First-principles data

According to PET-OMat-S (machine-learned potential), Ag2BrI in No. 12 has a volume of the unit cell of 651.3 Å³ and a number of formula units Z of 6. According to SOGGA, LaSi2 in No. 186 has a volume of the unit cell of 133.4 Å³ and a number of formula units Z of 2. According to PET-MAD-S 1.6 (machine-learned potential), AlTa2MoC3 in No. 8 has a volume of the unit cell (Z = 2) of 161.0 Å³. According to DFT (LDA), 1T-NiTe2 in P-3m1 has a volume of the unit cell of 65.45 Å³ and a number of formula units Z of 1. At the vdW-DF-C09 level, GaRhZr in No. 194 shows a volume of the unit cell of 97.34 Å³ and a number of atoms in the cell of 6. According to PET-MAD-S 1.6 (machine-learned potential), CuScSe2 in I41/amd has a volume of the unit cell of 321.0 Å³, a number of atoms in the cell of 16 and a volume per atom of 20.06 Å³. According to MACE-MPA-0 (machine-learned potential), NbO2 in No. 12 has a volume of the unit cell of 337.0 Å³, a number of formula units Z of 8 and a volume per atom of 14.04 Å³. At the DFT-r2SCAN level, BeMg3STe3 in R3m shows a volume of the unit cell (hexagonal axes) of 668.2 Å³ and a number of atoms in the cell of 24.